Calculated properties

Crystal & Symmetry & Theory & Average bond length from Te to its 4 closest atoms [Å] & Average bond length from Se to its 4 closest atoms [Å] \\
\hline
monoclinic K4Li4Te3Se & Pm & r²SCAN & 2.933 & 2.798 \\